Crystal; Space group; System; Theory; Result
magnesium hafnium arsenide MgHfAs2; R-3m, #166; -; DFT-r2SCAN; "intraband plasma frequency 2.41 eV; square root of the mean-square Fermi velocity 5.55 ×10⁵ m/s; electrical resistivity times electron MFP 48.4 ×10⁻¹⁶ Ω m²; lowest free-carrier plasma energy 2.07 eV; maximum plasma frequency 2.56 eV; figure of merit ρλ along the optimal transport axis 43.9 ×10⁻¹⁶ Ω m²"
Zr2FePdSb2; I-42d; -; DFT-r2SCAN; low-frequency dielectric constant 29
Si5C; Cm, #8; Al-on-Si substitution (site 3 of 10), 1 in 30; DFT-r2SCAN; energy of substitution -0.1 eV
rock-salt baria; Fm-3m, #225; F-on-O substitution; DFT-HSE06; "(+/0) charge transition level above the VBM 3.32 eV; (+/0) charge transition level below the CBM 0.00 eV"
dysprosium nickel gallium selenide Dy3NiGaSe7; P63, #173; -; DFT-r2SCAN; "root-mean-square displacement of dysprosium along the c axis at 298 K 0.097 angstrom; rms vibrational amplitude of dysprosium in a direction perpendicular to c at 298 K 0.101 angstrom; root-mean-square displacement of nickel along the c axis at 298 K 0.104 angstrom; rms vibrational amplitude of nickel in a direction perpendicular to c at 298 K 0.101 angstrom; root-mean-square displacement of gallium along the c axis at 298 K 0.085 angstrom; rms vibrational amplitude of gallium in a direction perpendicular to c at 298 K 0.099 angstrom"
C18H14AuCl2PS; P-1; -; r2SCAN+rVV10; "hole mass mh at 18° off the b-axis 10 m_0; hole eff. mass (11° from [1−1−1]) 18 m_0"
strontium palladium tin phosphide SrPd2SnP; Fmm2, #42; -; SOGGA; average DOS within approximately ±0.4 eV of the Fermi level 0.468 states/eV per atom
scandium magnesium tin carbide Sc4MgSnC2; P-6m2, #187; -; DFT-r2SCAN; V/N 19 Å^3/atom
HfZrO4; Cmmm; Fe on Hf's site; r2SCAN with HSE06 band edges; (2-/3-) charge transition level above the VBM 5.14 eV
Ca2Ba2P2O; I4/mmm, #139; -; DFT-r2SCAN; non-SOC r2SCAN band gap 0.80 eV
pyrite-type MgSe2; Pa-3; holes; r2SCAN+SOC; "S (300 K, doping 1e+18 cm⁻³) 636 μV K⁻¹; S (300 K, doping 1e+19 cm⁻³) 438 μV K⁻¹; S (300 K, doping 1e+20 cm⁻³) 243 μV K⁻¹; S (300 K, doping 1e+21 cm⁻³) 74 μV K⁻¹"
AuRb6H2Cl3; C2/m, #12; -; r2SCAN+rVV10 shifted to the HSE06 gap; "direct absorption onset at α = 1 μm⁻¹ 3.88 eV; theoretical E_onset − Eg 0.06 eV; direct absorption onset at α = 10 μm⁻¹ 4.39 eV; direct absorption coefficient at 589 nm 0.00 per μm; ideal PCE at 0.5 μm absorber thickness (direct transitions only) 0.1 %"
TbInO3; P63cm; -; DFT-HSE06; "density 7.58 g/cm3; E_compound − E_competing phases -7 meV/atom"
Ga2SSeTe; Pm, #6; -; HSE06+D3(BJ); theoretical min. direct gap 1.123 eV
Zn2GeS4; I-4, #82; -; DFT-HSE06; V/N 21 Å^3/atom
12H-CdI2; P-3m1; sheet, 1 layer; r2SCAN+D3(BJ); cleavage energy Ecl 0.2 J/m^2